Calculated properties

PBE+U gives Ba3Os2MnO9 (P3m1) a unit cell volume (Z = 1) of 206.5 Å³ and a volume per atom of 13.77 Å³.

DFT (r2SCAN) predicts that ZrW2O8 (P-31c) has a unit cell volume of 1057 Å³, a number of formula units Z of 6 and a volume per atom of 16.02 Å³.

r2SCAN+D3(BJ)+SOC predicts that Hf2Ge (I4/mcm, no. 140) has a unit cell volume of 226.9 Å³ and a number of formula units Z of 4.

DFT (LDA) predicts that TiSeTe (P6_3mc, no. 186) has a unit cell volume of 142.2 Å³ and a number of formula units Z of 2.

r2SCAN+U gives Fe5B2N2F10 (P2_1, no. 4) a unit cell volume of 446.5 Å³, a number of formula units Z of 2 and a volume per atom of 11.75 Å³.

PBE+U+D3(BJ)-ATM gives ordered TiSn0.5Si0.5O4 (I-4m2, no. 119) a unit cell volume (24 atoms) of 263.5 Å³.

DFT (LDA) predicts that Sb3GaPAs3 (Pmm2, no. 25) has a unit cell volume of 185.6 Å³ and a number of atoms in the cell of 8.

SCAN+rVV10 gives BaCdB2O5 (C2) a unit cell volume of 242.2 Å³, a number of atoms in the cell of 18 and a volume per atom of 13.45 Å³.

r2SCAN+SOC gives InAl2P2Sb (P3m1, no. 156) a unit cell volume of 148.8 Å³ and a number of formula units Z of 1.

DFT (r2SCAN) gives Ta7W (R-3m) a unit cell volume (hexagonal axes, Z = 6) of 851.0 Å³.

DFT-PBEsol predicts that Nb2WB6 (R-3m, no. 166) has a unit cell volume (hexagonal axes, Z = 3) of 241.4 Å³.

DFT-PBEsol gives HgGeSe (Pmn2_1, no. 31) a unit cell volume of 148.4 Å³ and a number of atoms in the cell of 6.

DFT-PBEsol predicts that CrC (Fm-3m) has a unit cell volume (Z = 4) of 65.51 Å³.

r2SCANh gives Y7V8SbO32 (I-4, no. 82) a unit cell volume (Z = 2) of 1127 Å³.

DFT (r2SCAN) predicts that CoInSn2 (P21/m) has a unit cell volume (Z = 4) of 346.2 Å³ and a volume per atom of 21.64 Å³.

DFT-PBE gives MgAu2Sn (Fm-3m) a unit cell volume of 321.1 Å³, a number of formula units Z of 4 and a volume per atom of 20.07 Å³.

DFT (r2SCAN) gives HfRuGe (Pnma, no. 62) a unit cell volume of 197.1 Å³ and a number of atoms in the cell of 12.

rev-vdW-DF2 predicts that ZrTiSe3Te (Cm, no. 8) has a unit cell volume of 295.8 Å³ and a number of formula units Z of 2.

RPBE predicts that SiGe (R-3m, no. 166) has a unit cell volume (hexagonal axes) of 270.7 Å³, a number of formula units Z of 6 and a volume per atom of 22.56 Å³.

rSCAN predicts that chalcopyrite AgGaS2 has a unit cell volume of 346.3 Å³ and a number of atoms in the cell of 16.

PET-OMat-S+D3(BJ) (machine-learned potential) gives YGaN2 (P-4m2) a unit cell volume (Z = 1) of 58.44 Å³ and a volume per atom of 14.61 Å³.

DFT-PBE predicts that Sn5GeSi2 (Cm, no. 8) has a unit cell volume of 488.2 Å³ and a number of formula units Z of 2.

r2SCAN+rVV10 predicts that KGaTe2 (I-42d, no. 122) has a unit cell volume of 561.9 Å³, a number of atoms in the cell of 16 and a volume per atom of 35.12 Å³.

r2SCANh predicts that Sr3Ga2O6 (R-3) has a unit cell volume (hexagonal axes) of 1594 Å³ and a number of atoms in the cell of 99.